At the r2SCAN+rVV10 level, C9H21AuBr5P (space group Cc) shows an average volume of gold atoms by Bader partitioning of 22.8 Å3, an average volume of carbon atoms by Bader partitioning of 9.5 Å3, an average volume of phosphorus atoms by Bader partitioning of 9.5 Å3, an average volume of hydrogen atoms by Bader partitioning of 6.5 Å3 and an average volume of bromine atoms by Bader partitioning of 35.1 Å3.

At the r2SCAN meta-GGA level, BaAcAg<sub>4</sub> (space group P6/mmm) shows an average volume of barium atoms by Bader partitioning of 30.0 Å3, an average volume of actinium atoms by Bader partitioning of 27.1 Å3 and an average volume of silver atoms by Bader partitioning of 28.6 Å3.

At the r2SCAN meta-GGA level, TlCuNpS<sub>3</sub> (space group Cmcm) shows an average volume of thallium atoms by Bader partitioning of 30.1 Å3, an average volume of copper atoms by Bader partitioning of 13.0 Å3, an average volume of neptunium atoms by Bader partitioning of 18.8 Å3 and an average volume of sulfur atoms by Bader partitioning of 27.2 Å3.

According to r2SCAN meta-GGA, KBa<sub>2</sub>RhH<sub>8</sub> (space group P-3m1) has an average volume of potassium atoms by Bader partitioning of 21.5 Å3, an average volume of barium atoms by Bader partitioning of 27.3 Å3, an average volume of rhodium atoms by Bader partitioning of 17.2 Å3 and an average volume of hydrogen atoms by Bader partitioning of 10.8 Å3.

According to r2SCAN meta-GGA, Th<sub>2</sub>TaVN<sub>6</sub> (space group P2<sub>1</sub>/c) has an average volume of thorium atoms by Bader partitioning of 17.4 Å3, an average volume of tantalum atoms by Bader partitioning of 9.3 Å3, an average volume of vanadium atoms by Bader partitioning of 6.8 Å3 and an average volume of nitrogen atoms by Bader partitioning of 12.1 Å3.

At the r2SCAN meta-GGA level, Mg<sub>2</sub>TiPt<sub>3</sub> (space group P4/mmm) shows an average volume of magnesium atoms by Bader partitioning of 5.2 Å3, an average volume of titanium atoms by Bader partitioning of 9.4 Å3 and an average volume of platinum atoms by Bader partitioning of 24.4 Å3.

According to r2SCAN+rVV10, LiTlZn<sub>2</sub>Br<sub>6</sub> (space group C2/c) has an average volume of lithium atoms by Bader partitioning of 4.0 Å3, an average volume of thallium atoms by Bader partitioning of 31.1 Å3, an average volume of zinc atoms by Bader partitioning of 14.1 Å3 and an average volume of bromine atoms by Bader partitioning of 39.6 Å3.

At the r2SCAN+U level, FrK<sub>2</sub>VO<sub>4</sub> (space group I-42m) shows an average volume of francium atoms by Bader partitioning of 38.8 Å3, an average volume of potassium atoms by Bader partitioning of 20.3 Å3, an average volume of vanadium atoms by Bader partitioning of 7.8 Å3 and an average volume of oxygen atoms by Bader partitioning of 19.1 Å3.

At the r2SCAN meta-GGA level, YCuGa (space group P6<sub>3</sub>/mmc) shows an average volume of yttrium atoms by Bader partitioning of 15.7 Å3, an average volume of copper atoms by Bader partitioning of 19.5 Å3 and an average volume of gallium atoms by Bader partitioning of 22.2 Å3.

At the r2SCAN meta-GGA level, Ta<sub>8</sub>W (space group I4/mmm) shows an average volume of tantalum atoms by Bader partitioning of 17.5 Å3 and an average volume of tungsten atoms by Bader partitioning of 19.9 Å3.

According to r2SCAN meta-GGA, CaYO(BO<sub>3</sub>) (space group Pnma) has an average volume of calcium atoms by Bader partitioning of 12.1 Å3, an average volume of yttrium atoms by Bader partitioning of 12.3 Å3, an average volume of boron atoms by Bader partitioning of 1.7 Å3 and an average volume of oxygen atoms by Bader partitioning of 15.9 Å3.

At the r2SCAN meta-GGA level, CrNiPt<sub>3</sub> (space group Cmcm) shows an average volume of chromium atoms by Bader partitioning of 9.3 Å3, an average volume of nickel atoms by Bader partitioning of 10.3 Å3 and an average volume of platinum atoms by Bader partitioning of 16.8 Å3.

At the r2SCAN+U level, Tl<sub>2</sub>AgCo<sub>3</sub>F<sub>12</sub> (space group R-3m) shows an average volume of thallium atoms by Bader partitioning of 30.2 Å3, an average volume of silver atoms by Bader partitioning of 18.1 Å3, an average volume of cobalt atoms by Bader partitioning of 7.2 Å3 and an average volume of fluorine atoms by Bader partitioning of 13.8 Å3.

At the r2SCAN meta-GGA level, Y<sub>2</sub>Co<sub>2</sub>Si<sub>2</sub>C (space group C2/m) shows an average volume of yttrium atoms by Bader partitioning of 14.5 Å3, an average volume of cobalt atoms by Bader partitioning of 13.6 Å3, an average volume of silicon atoms by Bader partitioning of 18.9 Å3 and an average volume of carbon atoms by Bader partitioning of 12.8 Å3.

At the r2SCAN meta-GGA level, V<sub>7</sub>W (space group R-3m) shows an average volume of vanadium atoms by Bader partitioning of 12.7 Å3 and an average volume of tungsten atoms by Bader partitioning of 20.5 Å3.

According to r2SCAN meta-GGA, LaYPd4Sn2 (space group R-3m) has an average volume of lanthanum atoms by Bader partitioning of 21.7 Å3, an average volume of yttrium atoms by Bader partitioning of 14.5 Å3, an average volume of palladium atoms by Bader partitioning of 21.8 Å3 and an average volume of tin atoms by Bader partitioning of 22.3 Å3.

At the r2SCAN meta-GGA level, Y<sub>3</sub>Zn<sub>2</sub>Al<sub>3</sub> (space group Cmcm) shows an average volume of yttrium atoms by Bader partitioning of 17.7 Å3, an average volume of zinc atoms by Bader partitioning of 25.4 Å3 and an average volume of aluminum atoms by Bader partitioning of 22.9 Å3.

According to r2SCAN+rVV10, AuSn4Sb2 (space group C2/m) has an average volume of gold atoms by Bader partitioning of 27.1 Å3, an average volume of tin atoms by Bader partitioning of 26.8 Å3 and an average volume of antimony atoms by Bader partitioning of 33.0 Å3.

According to r2SCAN meta-GGA, AgTaP<sub>2</sub>O<sub>6</sub>(P<sub>2</sub>O<sub>7</sub>) (space group P2<sub>1</sub>2<sub>1</sub>2<sub>1</sub>) has an average volume of silver atoms by Bader partitioning of 19.6 Å3, an average volume of tantalum atoms by Bader partitioning of 8.9 Å3, an average volume of phosphorus atoms by Bader partitioning of 2.9 Å3 and an average volume of oxygen atoms by Bader partitioning of 16.6 Å3.

At the r2SCAN meta-GGA level, Y3Pt2Sn3 (space group P-62m) shows an average volume of yttrium atoms by Bader partitioning of 15.3 Å3, an average volume of platinum atoms by Bader partitioning of 27.4 Å3 and an average volume of tin atoms by Bader partitioning of 29.0 Å3.

According to r2SCAN meta-GGA, MgRu<sub>2</sub>O<sub>6</sub> (space group P-31m) has an average volume of magnesium atoms by Bader partitioning of 5.0 Å3, an average volume of ruthenium atoms by Bader partitioning of 9.7 Å3 and an average volume of oxygen atoms by Bader partitioning of 12.3 Å3.

At the r2SCAN meta-GGA level, CaLaNi<sub>2</sub> (space group Amm2) shows an average volume of calcium atoms by Bader partitioning of 15.1 Å3, an average volume of lanthanum atoms by Bader partitioning of 25.6 Å3 and an average volume of nickel atoms by Bader partitioning of 24.3 Å3.

At the r2SCAN meta-GGA level, Sr<sub>2</sub>ZnHfS<sub>5</sub> (space group Cmc2<sub>1</sub>) shows an average volume of strontium atoms by Bader partitioning of 18.5 Å3, an average volume of zinc atoms by Bader partitioning of 12.9 Å3, an average volume of hafnium atoms by Bader partitioning of 12.5 Å3 and an average volume of sulfur atoms by Bader partitioning of 28.6 Å3.

At the r2SCAN meta-GGA level, TiCr<sub>2</sub>Si<sub>6</sub> (space group C222) shows an average volume of titanium atoms by Bader partitioning of 9.0 Å3, an average volume of chromium atoms by Bader partitioning of 10.4 Å3 and an average volume of silicon atoms by Bader partitioning of 13.7 Å3.